First-principles data

Within vdW-DF-cx, a sheet of PbBr2 is found to have an ionization potential of 6.87 eV.
A sheet of GeAsSe (Pnna) (3 layers) was studied in DFT-LDA, where its surface ionization potential equals 5.51 eV.
The (100) surface of ZrTiO$_{4}$ (I$\bar{4}$m2) (film thickness 3.9 Å) was studied in DFT (PBEsol), where its surface ionization potential equals 7.23 eV.
The (0001) surface of Mo$_{3}$O$_{2}$S$_{6}$ (P321) was studied in r²SCAN+D4, where its surface ionization potential equals 7.31 eV.
Within DFT (PBE), the (010) surface of ZrHfO$_{4}$ (P2$_{1}$/m) (film thickness 5.2 Å) is found to have a surface ionization potential of 5.34 eV.
Within DFT (PBEsol), the (11$\bar{2}$0) surface of CdSiCTe (R3m) (film thickness 3.9 Å) is found to have a surface ionization potential of 5.41 eV.
The (11$\bar{2}$0) surface of Zn$_{2}$SeTe (P3m1) (film thickness 4.1 Å) was studied in WC, where its surface ionization potential equals 5.76 eV.
The (010) surface of InGa3AsPSb2 (Cm) (6.3 Å film) was studied in r2SCAN meta-GGA, where its surface ionization potential equals 5.04 eV.